Computed values

compound; symmetry; system; functional; remark; result
double perovskite Cs2NaBiCl6; -; holes; r2SCAN+SOC; -; "Seebeck coefficient at 300 K (doping 1e+18 per cm³) 730 μV/K; Seebeck coefficient at 300 K (doping 1e+19 per cm³) 531 μV/K; Seebeck coefficient at 300 K (doping 1e+20 per cm³) 332 μV/K; Seebeck coefficient at 300 K (doping 1e+21 per cm³) 128 μV/K"
K2PtICl3; Amm2; -; r2SCAN+rVV10 shifted to the HSE06 gap; -; "refractive index at 589 nm (along a) 1.74; refractive index at 589 nm (along b) 1.94; refractive index at 589 nm (along c) 2.03"
weberite-type Dy3TaO7; C2221, #20; -; r2SCAN meta-GGA; signs depend on the cell's orientation; "Pockels coefficient (r41) 0.70 pm/V; Pockels coefficient (r63) -0.47 pm/V; Pockels coefficient (r52) 0.07 pm/V"
Hg0.5Zn0.5S/ZnSe on GaAs(001); -; -; HSE06+SOC; -; "electron barrier from the first layer into the second 1.048 eV; hole barrier from the first layer into the second -0.306 eV; theoretical first layer's gap 1.577 eV; theoretical second layer's gap 2.318 eV"
Pd3PtSn; Pnma, #62; -; r2SCAN meta-GGA; -; "electrons per atom (filled shells, Pd 4d) 9.3; band centre from the Fermi level (filled shells, Pd 4d) -2.80 eV; electrons per atom (filled shells, Pt 5d) 9.1; band centre from the Fermi level (filled shells, Pt 5d) -2.89 eV; electrons per atom (filled shells, Sn 5s) 1.4; band centre from the Fermi level (filled shells, Sn 5s) -8.11 eV"
LaZn2PN4; I-42m; -; r2SCAN meta-GGA; -; "mean Bader basin volume (La) 17.7 Å³; mean Bader basin volume (Zn) 10.6 Å³; mean Bader basin volume (P) 3.6 Å³; mean Bader basin volume (N) 13.3 Å³"
Tl3Pb2UTe6; C2/m, #12; -; r2SCAN+rVV10; -; band centre from the valence band top (filled shells, Te 5p) -1.76 eV
HfSe2/PbI2 bilayer; -; -; r2SCAN+rVV10; -; "binding energy 10.47 meV/Å²; spacing 3.606 Å; interface dipole 0.067 eV"
Cu3Ag; I4/mmm, #139; -; r2SCAN meta-GGA; -; "states at the Fermi level per eV per atom of its element (Cu 3d) 0.091; states at the Fermi level per eV per atom of its element (Ag 4d) 0.056"
CaRh2GaSn; P4/nmm, #129; -; r2SCAN meta-GGA; -; "nearest neighbours (Rh–Ga) 2.46 Å; nearest neighbours (Rh–Sn) 2.59 Å; nearest neighbours (Ca–Sn) 3.33 Å"
LaNiSi2; Cmcm; -; r2SCAN meta-GGA; -; "elastic constant (C44) 91.5 GPa; elastic constant (C55) 64.8 GPa; elastic constant (C66) 86.5 GPa"
GdTeI; Pmmn; -; r2SCAN+rVV10; -; "mean Bader basin volume (Gd) 18.6 Å³; mean Bader basin volume (Te) 46.4 Å³; mean Bader basin volume (I) 50.8 Å³"